Within DFT (r2SCAN), orthorhombic Ti3BeB5 [Imma, #74] is found to have a volumetric mass density of 4.27 g/cc, a signed distance to the hull of all other phases (positive above) of 17 meV/atom, an atomisation energy per atom of 6.38 eV/atom and a Fermi-level density of states of 0.18 per eV per atom.
amorphous SiMgOxNy (Si:Mg = 94:6, O:N = 27:73) was studied in r²SCAN+rVV10 (remark: a learned potential made the glass), where its gravimetric density equals 2.871 g/cc, its Young's modulus (Y) equals 195.871 GPa, its cation coordination number (mean) equals 4.044, its bond length (mean) equals 1.742 Å and its energy of formation equals -1.513 eV/atom.
Within r²SCAN+rVV10, amorphous Ag0.24As0.24Se0.52 (remark: a learned potential made the glass) is found to have a gravimetric density of 5.683 g/cc, a Young's modulus (Y) of 26.007 GPa, a mean coordination number ⟨r⟩ of 3.620, a bond length (mean) of 2.606 Å and an energy of formation of -0.044 eV/atom.
Cd32SnSe23S8 [Cm] (no spin) was studied in HSEsol, where its volumetric mass density equals 5.53 g/cc.